Computed values

compound, symmetry, method, remark, result, measured
Pt3Ca2As, "R-3m, no. 166", r2SCAN meta-GGA, -, energy above the convex hull 116 meV atom⁻¹; cohesive energy per atom 4.99 eV/atom; total density of states (TDOS) at E_F 0.36 per eV per atom; bare linear specific-heat coefficient γ_b 5.10 mJ/(mol K²); density 11.02 g/cc; DFT+SOC formation energy -0.945 eV/atom, -
Al4Pt13La6, "Im-3m, no. 229", r2SCAN meta-GGA, -, energy above the convex hull 1 meV atom⁻¹; cohesive energy per atom 6.06 eV/atom; total density of states (TDOS) at E_F 0.36 per eV per atom; bare linear specific-heat coefficient γ_b 19.6 mJ/(mol K²); density 12.51 g/cc; DFT+SOC formation energy -1.169 eV/atom, -
amorphous Co66B20P14, -, r2SCAN meta-GGA, a learned potential made the glass, vibrational entropy at 300 K 2.81 k_B per atom; zero-point vibrational energy 52.8 meV atom⁻¹, -
ZrAsF, P4/nmm, "PET-MAD, harmonic, at constant volume, on a structure that the potential relaxed and DFT didn't", -, MLIP harmonic C_V(298 K) 68.7 J/(mol K), -
beta-Ga2O3, C2/m, "PBEsol, quasi-harmonic to first order, at constant pressure, with the electrons' part, if any", -, heat capacity at constant pressure at 300 K by PBEsol 94.0 J/(mol K), heat capacity = 91.84 J/(mol K) (298 K)
Cr2Ti3Si3, "P6_3/mcm, no. 193", r2SCAN meta-GGA, -, energy above the convex hull 0.0 meV atom⁻¹; cohesive energy per atom 5.00 eV/atom; total density of states (TDOS) at E_F 0.58 per eV per atom; bare linear specific-heat coefficient γ_b 10.88 mJ/(mol K²); density 5.04 g/cc, -
Ti3Co2Pd2As4, Pm, r2SCAN meta-GGA, -, energy above the convex hull 82 meV atom⁻¹; cohesive energy per atom 4.61 eV/atom; total density of states (TDOS) at E_F 0.57 per eV per atom; bare linear specific-heat coefficient γ_b 14.6 mJ/(mol K²); density 7.54 g/cc, -
Zr2CN, "P4/mmm, no. 123", r2SCAN meta-GGA, -, C_V at 50 K 7.2 J/(mol K); C_V at 100 K 28.4 J/(mol K); C_V at 200 K 60.4 J/(mol K); C_V at 298 K 76.8 J/(mol K); C_V at 600 K 93.2 J/(mol K); C_V at 1000 K 97.2 J/(mol K), -